Crystal; Space group; Method; Result
AgBS2; I-42d; MACE-MPA-0 (machine-learned potential); "G_VRH 20.81 GPa; isotropic Young's modulus in the Voigt–Reuss–Hill (VRH) scheme 57.69 GPa; C11 136.9 GPa; C12 81.38 GPa; C13 69.01 GPa; C33 84.57 GPa"
HfMgPd2; Fm-3m; PBEsol; "electronic density of states near the Fermi level (within about 0.2 eV) 0.579 states/eV per atom; Fermi-surface average of v_F 5.966 10⁵ m/s; G_VRH 44.31 GPa; isotropic Young's modulus in the Voigt–Reuss–Hill (VRH) scheme 120.5 GPa; C11 180.5 GPa; C12 125.0 GPa"
Zr2VTe4; C2/m; r²SCAN+rVV10; "mean net atomic charge of Zr from Bader analysis 1.57 e; mean net atomic charge of V from Bader analysis 1.06 e; mean net atomic charge of Te from Bader analysis -1.05 e"
AgCl6MnV; P-31c; r²SCAN+U; "silver 4d occupation number per atom 9.9; occupied Ag 4d band center relative to the valence band maximum -1.90 eV; manganese 3d occupation number per atom 5.2; occupied Mn 3d band center relative to the valence band maximum -3.27 eV; vanadium 3d occupation number per atom 3.4; occupied V 3d band center relative to the valence band maximum -2.35 eV"